With MACE-MPA-0 (machine-learned potential), we obtain for TaNb<sub>2</sub>Mn (Immm, #71) a unit cell volume of 130.3 Å³ and a number of atoms in the cell of 8.
With DFT-r2SCAN, we obtain for Ca<sub>7</sub>GaTa<sub>32</sub>O<sub>88</sub> (P1, #1) a unit cell volume (128 atoms) of 1649 Å³.
Calculations on RbNaCe<sub>2</sub>S<sub>4</sub> (Imma, #74) with r2SCAN+rVV10 yield a volume of the conventional unit cell (32 atoms) of 874.9 Å³ and a volume per atom of 27.34 Å³.
With DFT-PBE, we obtain for HfZr<sub>3</sub>Se<sub>8</sub> (C2/c, #15) a conventional cell volume of 1176 Å³, a number of formula units Z of 4 and a volume per atom of 24.49 Å³.
With DFT-r2SCAN, we obtain for GaAl<sub>2</sub>N<sub>3</sub> (P3m1, #156) a unit cell volume (Z = 2) of 128.9 Å³.
With r2SCAN+rVV10, we obtain for Sr<sub>2</sub>PtGe (Amm2, #38) a cell volume (8 atoms) of 224.7 Å³ and a volume per atom of 28.09 Å³.
Calculations on La<sub>2</sub>CrO<sub>6</sub> (C2/c, #15) with DFT-r2SCAN yield a volume of the conventional unit cell of 513.0 Å³ and a number of formula units Z of 4.
Calculations on Rh3Si (I4/mcm) with DFT-r2SCAN yield a cell volume of 213.3 Å³, a number of formula units Z of 4 and a volume per atom of 13.33 Å³.
With DFT-r2SCAN, we obtain for NbVNi<sub>2</sub>B<sub>2</sub> (P2<sub>1</sub>/m, #11) a conventional cell volume of 122.4 Å³ and a number of formula units Z of 2.
Calculations on Ta2S5 (Cmmm) with DFT-PBEsol yield a cell volume of 333.6 Å³ and a number of atoms in the cell of 14.
With DFT-PBEsol, we obtain for Co<sub>3</sub>PtNi<sub>8</sub> (C2/m, #12) a conventional cell volume of 260.8 Å³ and a number of atoms in the cell of 24.
With MACE-MPA-0 (machine-learned potential), we obtain for Sc<sub>3</sub>Al<sub>3</sub>N<sub>2</sub>O<sub>6</sub> (C2/m, #12) a unit-cell volume of 306.9 Å³, a number of atoms in the cell of 28 and a volume per atom of 10.96 Å³.